DFT results

Crystal & Symmetry & Theory & Net magnetic moment [μB/formula unit] \\
\hline
Na4Pt3Bi2 & P-62m & r2SCAN & 0.00 \\
As$_3$Te$_2$Se & #164 & r²SCAN+D4 & 0.00 \\
YNiAsH & P3m1 & r2SCAN & 0.00 \\
Ba$_4$SrFeOs$_2$O$_{12}$ & #75 & r²SCAN+U & 4.0 \\